Simulation summary

[DFT (PBEsol)] UK2O4 (No. 139) (remark: without LO-TO splitting): highest Γ-point phonon frequency = 684 cm⁻¹
[r2SCAN+D3(BJ)] AgNCO (No. 6), Pm order with 0% unlike pairs: atomic volume = 13.7 Å³ per atom
[SevenNet-0 (machine-learned potential)] ZrAuGa (C2/m): softest optical mode frequency at q = 0 (negative if unstable) = 52.68 cm⁻¹
[r2SCAN meta-GGA] RhEuO3 (No. 62): B0 = 196 GPa
[r2SCAN meta-GGA] Pt6Co5V (No. 71): V local moment = -1.40 Bohr magnetons
[r2SCAN with HSE06 band edges] ZnBe3Se4 (P-43m), Zn on Se's site: zero-phonon line for hole capture in charge state 0 = 2.08 eV, dFC (hole capture, initial charge state 0) = 0.92 eV, ⟨ħω⟩ (h⁺ capture, initial q = 0) = 31 meV, classical barrier for nonradiative hole capture in charge state 0 = 0.36 eV, emission peak energy for radiative hole capture in charge state 0 = 1.16 eV, emission FWHM at 300 K for hole capture in charge state 0 = 0.54 eV
[HSE06 hybrid DFT] AlGaP2 (No. 122): high-frequency relative permittivity = 8.03, optical index n = 2.83, optical anisotropy Δn = 0.001, sub-bandgap reflectance = 0.229, electronic polarizability = 13.7 Å³ per formula unit
[r2SCAN meta-GGA] Ca4Rh3H12 (Im-3m), (211) surface, ending in half a plane of H over Ca2Rh2, H, 4 H and Ca2RhH2: work function Φ = 3.41 eV
[r2SCAN meta-GGA] amorphous hafnium zirconium silicon oxide (Hf0.64Zr0.27Si0.09O2) (remark: a learned potential made the glass): static relative permittivity εr = 18.945
[PET-OMAD-S (machine-learned potential)] Pd3Cu2AuPt2 (No. 12): B0 = 200 GPa
[r2SCAN meta-GGA] AlZn4Ag4 (No. 139): C_abs/V of a small sphere in water (400–700 nm) = 12 μm²/μm³, C_abs/V of a small sphere in water (700–1350 nm) = 2.4 μm²/μm³
[r2SCAN meta-GGA] AuNa2RbO2 (No. 58): modulus of rigidity = 19.1 GPa, E = 48.5 GPa, transverse contraction ratio = 0.27, crystal density = 5.31 g/cm^3, K = 32.4 GPa, universal elastic anisotropy index = 1.6
[HSE06 hybrid DFT] LuKFr2I6 (No. 225): theoretical E_gap = 4.57 eV
[r2SCAN with HSE06 band edges] Si (100) contacted by TiSi, with interfacial La (remark: this method failed its lab check): n-type Schottky barrier height = 0.25 eV, p-type Schottky barrier height = 0.87 eV
[r2SCAN+D3(BJ)] SnInTe3 (No. 162): ΔEf = -0.27 eV per atom
[r2SCAN+U] Ca2InMoO6 (C2/m): T_ord (mean field) = 14 K, asymptotic Curie temperature = -14 K
[r2SCAN meta-GGA] PdTiZr (No. 107): DOS at the Fermi level = 0.80 per eV per atom
[HSE06+D3] Zr2HfS6 (No. 162), two-dimensional crystal, 2 layers: cleavage energy Ecl = 0.25 J/m2
[DFT (PBEsol)] In3GaN2Sb2 (No. 6), +2.4% uniaxial strain along [001] (remark: doubtful): E(ε) − E(0) = 2.939 meV atom⁻¹
[r2SCAN with spin–orbit coupling] antifluorite Rb2O (Fm-3m), holes: maximum PF/τ at 300 K = 38 ×10¹⁰ W/(m K² s), maximum PF/τ at 600 K = 54 ×10¹⁰ W/(m K² s), maximum PF/τ at 900 K = 58 ×10¹⁰ W/(m K² s)
[r2SCAN meta-GGA] Cr2MnSe4 (No. 12): Cr NQCC (absolute value) = 3.00 MHz, highest ν_NQR(Cr) = 1.54 MHz
[r2SCAN meta-GGA] HfAg2S3 (No. 64): average Ag Bader charge = 0.45 e, average Hf Bader charge = 2.25 e, average S Bader charge = -1.05 e
[r2SCAN meta-GGA] CdLiBO3 (No. 2), at 300 K: a-axis lattice thermal conductivity of a single 100 nm grain = 3.3 W m⁻¹ K⁻¹, lattice thermal conductivity κL of an individual 100 nm crystallite along the b axis = 3.9 W m⁻¹ K⁻¹, phonon thermal conductivity in the c direction inside one 100 nm grain = 2.9 W m⁻¹ K⁻¹
[r2SCAN meta-GGA] Pt3Pd2Ni4 (No. 12): ρλ along the worst axis = 9.76 ×10⁻¹⁶ Ω m², transport spin polarization Pt = 31 %
[HSE06 hybrid DFT] Pb2PtNi (No. 164): softest optical mode frequency at q = 0 (negative if unstable) = 96.44 cm⁻¹
[r2SCAN+rVV10] BaGeS3 (No. 12): stiffness matrix element C11 = 38.6 GPa, stiffness matrix element C12 = 22.3 GPa, stiffness matrix element C13 = 31.5 GPa, stiffness matrix element C22 = 85.0 GPa, stiffness matrix element C23 = 30.1 GPa, stiffness matrix element C33 = 52.3 GPa
[r2SCAN with spin–orbit coupling] Li10B14O25Cl2 (No. 196), conduction electrons: Seebeck coefficient S at T = 900 K and doping concentration 1e+18 cm⁻³ = -666 μV K⁻¹, Seebeck coefficient S at T = 900 K and doping concentration 1e+19 cm⁻³ = -467 μV K⁻¹, Seebeck coefficient S at T = 900 K and doping concentration 1e+20 cm⁻³ = -269 μV K⁻¹, Seebeck coefficient S at T = 900 K and doping concentration 1e+21 cm⁻³ = -62 μV K⁻¹
[DFT (PBEsol)] Mn6N (P-31m): atomic volume = 9.7 Å³ per atom
[r2SCAN+rVV10] Bi (0001) bonded to LaScO3 (100) (remark: this method failed a lab check: a work of adhesion's change between two substrates): interfacial cleavage energy = 0.420 J/m2, W_adh (upper limit 2 × metal surface energy) = 0.415 J/m2, θc = 70.4 degrees
[HSE06 hybrid DFT] CuBO2 (No. 122): theoretical E_gap = 2.90 eV
[HSE06 hybrid DFT] CoMn2Fe3(PO4)6 (P1): theoretical minimum direct band gap = 2.30 eV
[r2SCAN meta-GGA] ZrCoGa (P-62m): occupation n_4p per Ga atom = 2.6, Ga 4p-band center vs. EF (occupied states) = -2.45 eV